Calculated properties

Calculations on Ti5Te4 (space group I4/m) with r²SCAN yield a K/μ of 1.44, a longitudinal speed of sound of 3.61 km/s, a shear-wave speed c$_s$ of 2.17 km/s, a mean acoustic wave velocity of 2.40 km/s, a Θ$_D$ of 251 K and a κ$_{ph}$,min of 0.54 W m-1 K-1.
Calculations on Sr on Ga's site in Sr3Ga2O6 (space group I4/mmm) with r2SCAN with HSE06 band edges yield a number of singly occupied orbitals in the +1 charge state of 0.00, a number of singly occupied orbitals in the 0 charge state of 1 and a number of singly occupied orbitals in the -1 charge state of 0.00.
Calculations on KZn2BO3Br2 (space group #155) (T/K = 300) with r²SCAN yield a frequency at 50% cumulative lattice thermal conductivity for 100 nm grains of 51 1/cm and a frequency at 90% cumulative lattice thermal conductivity for 100 nm grains of 153 1/cm.
Calculations on v$_\text{S}$ in monoclinic Ga$_2$Ag$_2$SeS$_3$ (space group C2) (Wyckoff position 4c at (0.25, 0.23, 0.29)) with r2SCAN with HSE06 band edges yield a zero-phonon line (ZPL) for hole capture at q = -1 of 1.64 eV, a reorganisation energy λ for hole capture by a centre of charge -1 of 0.26 eV, a mean phonon energy ħω for hole capture at q = -1 of 24 meV, a Huang–Rhys factor (lower bound) for hole capture in the -1 charge state of 10.8, a classical energy barrier for hole capture by multiphonon emission at charge -1 of 1.79 eV and a luminescence peak if a centre of charge -1 captures a hole radiatively of 1.37 eV.
With r2SCAN+U, we obtain for monoclinic V$_2$PaCeO$_8$ (space group C2) a m(Ce) of 0.20 Bohr magnetons and a m(Pa) of 0.06 Bohr magnetons.
With r²SCAN, we obtain for rhombohedral Al$_2$Zn$_{15}$Sr$_2$ (space group R-3m) a volume per atom of 16.6 Å^3/atom.
Calculations on tetragonal ZrAs$_2$ (space group P4/nmm) with r²SCAN (remark: metallic, and in good metals electrons carry most of the heat) yield a K/μ of 2.25, a longitudinal speed of sound of 5.20 km/s, a shear-wave speed c$_s$ of 2.75 km/s, a mean acoustic wave velocity of 3.07 km/s, a Θ$_D$ of 341 K and a κ$_{ph}$,min of 0.83 W m-1 K-1.
Calculations on monoclinic C$_{10}$H$_8$MnO$_6$ (space group C2/c) with r2SCAN+rVV10 shifted to the HSE06 gap yield a static index of refraction (electronic only) of 1.74, a high-frequency relative permittivity of 3.01, a real refractive index (589 nm) of 1.79, an optical anisotropy Δn in the long-wavelength limit of 0.291, a Δn at 589 nm of 0.346 and an Abbe no. of 14.
Calculations on monoclinic NbZr$_5$B$_4$C (space group C2/m) with MACE-MPA-0 (machine-learned potential) yield a G$_{VRH}$ of 93.76 GPa, an isotropic Young's modulus in the Voigt–Reuss–Hill (VRH) scheme of 236.0 GPa, a max. Γ phonon freq. (computed cell) of 492.2 1/cm, an enthalpy of mixing ΔH$_{mix}$ from the C2/m end members Zr$_5$NbC$_5$ and Zr$_5$NbB$_5$ of 10.83 meV atom⁻¹, a Poisson's ratio (Voigt–Reuss–Hill average) of 0.258 and an aggregate compressional wave velocity V$_P$ of 6.904 km/s.
With HSE, we obtain for orthorhombic PdPTe (space group Pbcn) a theoretical bandgap energy of 0.91 eV.
With HSE, we obtain for BaBS3 (space group P1) a theoretical bandgap energy of 2.51 eV.
With r2SCAN+U, we obtain for CsBa2Fe2F11 (space group I4/mmm) a Cs 5p orbital occupancy per atom of 6.0, a barycentre of the filled part of the Cs 5p band referenced to the valence band edge E$_v$ of -4.74 eV, a Ba 5p orbital occupancy per atom of 6.0, a barycentre of the filled part of the Ba 5p band referenced to the valence band edge E$_v$ of -9.35 eV, a Fe 3d orbital occupancy per atom of 5.5 and a barycentre of the filled part of the Fe 3d band referenced to the valence band edge E$_v$ of -5.08 eV.
Calculations on mobile electrons in triclinic GaInZnSe$_3$S (space group P1) with HSE06+SOC yield a Seebeck coefficient S at T = 900 K and doping concentration 1e+18 cm⁻³ of -428 uV/K, a Seebeck coefficient S at T = 900 K and doping concentration 1e+19 cm⁻³ of -237 uV/K and a Seebeck coefficient S at T = 900 K and doping concentration 1e+20 cm⁻³ of -92 uV/K.
With r²SCAN, we obtain for rhombohedral W$_2$BaCs$_2$O$_8$ (space group R-3m) a magnetic moment of 0.00 Bohr magnetons per atom.
With r²SCAN, we obtain for hexagonal Cu$_2$Y (space group P6/mmm) a ħω_p (intraband, unscreened) of 5.57 eV, a smallest principal value of unscreened ħω_p of 4.57 eV, a lowest bulk plasmon energy of 5.48 eV, a plasmonic figure of merit −ε′/ε″ at 633 nm of 1.7, a total solar absorptance of an opaque surface of 28 % and a visible light transmittance of a 10 nm film of 50 %.
With r²SCAN, we obtain for tetragonal SnCuPt$_2$ (space group I4/mmm) a volume per atom of 15.5 Å^3/atom.
Calculations on tetragonal MnMgSi (space group P4/nmm) with r²SCAN yield a lattice constant a of 3.834 Å, a c lattice constant of 6.412 Å, a ρ$_{calc}$ of 3.782 g/cm3, an average distance from each atom to its closest neighbor of 2.538 Å and an avg. distance from Si to its 4 NNs of 2.419 Å.
Calculations on hexagonal Ni$_3$Ta$_2$Ge (space group P6$_3$/mmc) with r²SCAN yield a m(Ta) of 0.47 Bohr magnetons and a m(Ni) of 0.59 Bohr magnetons.
Calculations on trigonal V$_2$MnBaLi$_2$O$_8$ (space group P-3) with r2SCAN+U yield a Ba NQCC (absolute value) of 46.8 MHz, a Ba NQR frequency ν$_{NQR}$ (highest line) of 23.4 MHz, a main component V$_{zz}$ of the EFG tensor at Mn of -1.37 ×10²¹ V/m², an EFG asymmetry parameter η at the Mn site of 0.00, a Mn NQCC (absolute value) of 10.9 MHz and a Mn NQR frequency ν$_{NQR}$ (highest line) of 3.28 MHz.
With r2SCAN+U, we obtain for rhombohedral Fe$_3$NiBa$_4$O$_{12}$ (space group R-3m) a ρ$_{calc}$ of 6.23 g/cm3.
Calculations on orthorhombic SnRuPr (space group Pnma) with r²SCAN yield an imaginary part of the interband dielectric function at 0.5 eV of 36, an imaginary part of the interband dielectric function at 0.75 eV of 27, an imaginary part of the interband dielectric function at 1 eV of 25, an imaginary part of the interband dielectric function at 1.25 eV of 27, an imaginary part of the interband dielectric function at 1.5 eV of 26 and an imaginary part of the interband dielectric function at 2 eV of 16.
Calculations on YbRhO3 (space group Cmcm) with r²SCAN yield a bandgap calculated with spin–orbit coupling (SOC) of 0.00 eV.
Calculations on cubic NiCaBaSbO$_6$ (space group F-43m) with HSE yield a volume per atom of 12.1 Å^3/atom.
Calculations on triclinic Mg$_5$Al(OH)$_{13}$·4H$_2$O (space group P1) with r2SCAN+rVV10 shifted to the HSE06 gap yield a direct absorption onset at α = 1 μm⁻¹ of 5.28 eV, a theoretical E$_{onset}$ − E$_g$ of 0.32 eV, a direct absorption onset at α = 10 μm⁻¹ of 8.20 eV, an absorption coefficient at 589 nm from direct transitions of 0.00 per μm and a theoretical maximum power conversion efficiency of a 0.5 μm thick solar cell from direct absorption of 0.0 %.
With r2SCAN+SOC, we obtain for rhombohedral SbAsTeSe$_2$ (space group R3m) (remark: The undoped crystal's own electrons and holes change the coefficient by 10 μV/K or more up to 10¹⁹ per cm³ at 600 K and up to 10²⁰ at 900 K, and the second set's often at heavier doping and lower temperature too. Those values hang on the gap, and on giving electrons and holes the same relaxation time. r2SCAN usually makes a gap too narrow. HSE06 gives these bands a gap of 0.32 eV) a thermoelectric power of the undoped crystal at 300 K with density-of-states scattering of -205 uV/K, a thermoelectric power of the undoped crystal at 600 K with density-of-states scattering of -138 uV/K and a thermoelectric power of the undoped crystal at 900 K with density-of-states scattering of -99 uV/K.
With r²SCAN, we obtain for cubic Ag$_2$LiGe (space group Fm-3m) a formation energy of -0.11 eV/atom.
Calculations on trigonal PdAgSrF$_6$ (space group P-31c) with r²SCAN yield a mean atoms-in-molecules (AIM) charge on Ag of 0.97 e, a mean atoms-in-molecules (AIM) charge on Sr of 1.75 e, a mean atoms-in-molecules (AIM) charge on Pd of 1.48 e and a mean atoms-in-molecules (AIM) charge on F of -0.70 e.
Calculations on orthorhombic ZnGdCsSe$_3$ (space group Cmcm) (at 600 kelvin) with r2SCAN+rVV10 yield a lattice heat conductivity of 0.73 W m-1 K-1, an isotopically pure lattice thermal conductivity of 0.73 W m-1 K-1, a κ$_{lat}$ (grain size 100 nm) of 0.64 W m-1 K-1, a thermal diffusivity of the lattice of 0.53 mm²/s, a ρc_v of 1.37 MJ/(m³ K) and a heat-capacity-weighted anharmonic phonon linewidth as a percentage of frequency of 4.8.
With r2SCAN+rVV10 shifted to the HSE06 gap, we obtain for monoclinic SnCuNa$_3$Se$_4$ (space group P2$_1$/c) a theoretical E$_{onset}$ − E$_g$ of 0.06 eV, a direct absorption onset at α = 10 μm⁻¹ of 2.40 eV, an absorption coefficient at 589 nm from direct transitions of 3.9 per μm and a theoretical maximum power conversion efficiency of a 0.5 μm thick solar cell from direct absorption of 25.1 %.
With r²SCAN, we obtain for tetragonal PtZr$_2$ (space group I4/mcm) a Zr 4d partial density of states at the Fermi level per eV per Zr atom of 1.12 and a Pt 5d partial density of states at the Fermi level per eV per Pt atom of 0.19.
Calculations on SbNOF6 (space group P-1) (no spin) with r2SCAN+rVV10 yield a volume per atom of 13.3 Å^3/atom.
Experiment gives ZnWO4 (P2/c) a bulk modulus of 145 GPa (wolframite). With PBE+U, Reuss's bound, as under hydrostatic pressure, we obtain for ZnWO4 (space group P2/c) a K$_0$ of 129 GPa.